Calculated properties

Y₂CoAl₄Si₂ (space group I4/mmm, No. 139) was studied in r²SCAN, where its E_above_hull equals 0.0 meV per atom, its cohesive energy of the solid equals 4.71 eV/atom, its density of states at the Fermi level equals 0.22 per eV per atom, its bare Sommerfeld coefficient equals 4.68 mJ/(mol K²) and its ρ_calc equals 4.13 g/cm3. Within r²SCAN, MgB (space group R3̄m, No. 166) is found to have an E_above_hull of 11 meV per atom, a cohesive energy of the solid of 4.08 eV/atom, a density of states at the Fermi level of 0.22 per eV per atom, a bare Sommerfeld coefficient of 1.06 mJ/(mol K²) and a ρ_calc of 2.31 g/cm3.